{"compound": "CuNi2In2", "space_group": "P-3m1", "method": "DFT (r2SCAN)", "density [g/cm3]": 8.623, "⟨dNN⟩ [Å]": 2.522, "cell length a [Å]": 4.154, "unit cell dimension c [Å]": 5.290, "average distance from the Ni site to its 11 nearest neighbors [Å]": 2.650}
{"compound": "C12H16O6", "space_group": "P-1", "method": "hybrid DFT (HSE06)", "computed energy band gap [eV]": 6.64}
{"compound": "Ag2HgGeTe2S2", "space_group": "C2", "system": "antimony atom occupying a germanium lattice site", "method": "r²SCAN+rVV10 with HSE06 band edges", "remark": "further charges may be stable", "transition level (+/-) above Ev [eV]": 0.72, "transition level (+/-) below Ec [eV]": 0.14}
{"compound": "ZnAlAsSe", "space_group": "R3m", "system": "electrons", "method": "r²SCAN + SOC", "maximum PF/τ at 300 K [×10¹⁰ W/(m K² s)]": 5.6, "maximum PF/τ at 600 K [×10¹⁰ W/(m K² s)]": 19, "maximum PF/τ at 900 K [×10¹⁰ W/(m K² s)]": 42}
{"compound": "ZrNbB2", "space_group": "Amm2", "method": "DFT (r2SCAN)", "electric field gradient Vzz at Zr [×10²¹ V/m²]": -2.31, "Zr quadrupolar asymmetry parameter ηQ": 0.53, "Zr quadrupolar coupling constant CQ (absolute value) [MHz]": 9.82, "highest Zr NQR frequency [MHz]": 2.81, "electric field gradient Vzz at Nb [×10²¹ V/m²]": -5.38, "Nb quadrupolar asymmetry parameter ηQ": 0.09}
{"compound": "epsilon-Cu3Sb", "space_group": "Pmmn", "system": "121Sb Mössbauer spectrum", "method": "DFT (r2SCAN)", "Sb Mössbauer isomer shift with respect to InSb [mm/s]": 0.10, "eQV_zz(Sb) [mm/s]": -4.17, "electric field gradient Vzz at Sb [×10²¹ V/m²]": 9.51, "Sb quadrupolar asymmetry parameter ηQ": 0.44}
{"compound": "LaMn2B6", "space_group": "Immm", "method": "DFT (r2SCAN)", "shear modulus G [GPa]": 177, "Young's modulus E [GPa]": 407, "lateral contraction ratio ν": 0.15, "density [g/cm3]": 5.99, "bulk modulus (K) [GPa]": 191, "AU": 0.16}
{"compound": "Zn11PdTe8Se4", "space_group": "P1", "method": "r²SCAN+rVV10", "B0 [GPa]": 55}
{"compound": "Sn2VF6", "space_group": "C2/m", "method": "r²SCAN+U+rVV10", "mean V spin moment together with the spin it induces in its surroundings [Bohr magnetons]": 3}
{"compound": "TiAl(110) on a MgAl2O4(100) substrate", "method": "r²SCAN+rVV10", "minimum interfacial distance [Å]": 1.86}
{"compound": "YbCoGa5", "space_group": "P4/mmm", "method": "DFT (r2SCAN)", "high-frequency edge of the phonon DOS [1/cm]": 257, "phonon band centre [1/cm]": 151, "Debye temperature from the mean lattice vibrational frequency [K]": 290, "largest frequency gap in the phonon band structure [1/cm]": 0, "E_ZPE [meV/atom]": 28.1, "specific heat cv at 298 K [J g⁻¹ K⁻¹]": 0.286}
{"compound": "Ag2PaF8", "space_group": "Fmm2", "method": "DFT (r2SCAN)", "net spin moment with SOC [μB per formula unit]": 0.98}
{"compound": "SrCaAg6", "space_group": "Pmm2", "method": "PET-OMat-S (machine-learned potential)", "heat of formation [eV per atom]": -0.22}
{"compound": "Ag2CdSiS4", "space_group": "Pmn21", "method": "DFT (r2SCAN)", "average QTAIM atomic volume of Ag [Å3]": 22.0, "average QTAIM atomic volume of Cd [Å3]": 20.0, "average QTAIM atomic volume of Si [Å3]": 5.9, "average QTAIM atomic volume of S [Å3]": 27.0}
{"compound": "Rb2InNp3O12", "space_group": "C2/m", "method": "DFT (r2SCAN)", "Fermi-level density of states g(EF) in the presence of SOC [per eV per atom]": 0.54}
{"compound": "Al5RuO9", "space_group": "P321", "method": "DFT (r2SCAN)", "density [g/cm3]": 4.76, "E_hull (compound itself excluded from the hull) [meV/atom]": 52, "atomization energy per atom [eV per atom]": 6.21}